Calculated properties

According to r2SCAN meta-GGA, CaSnSr in F-43m, #216 has a volume of the conventional unit cell (12 atoms) of 471.6 Å³.

At the r2SCAN meta-GGA level, NiOsSc2 in P4/mmm, #123 shows a unit-cell volume of 64.24 Å³ and a number of atoms in the cell of 4.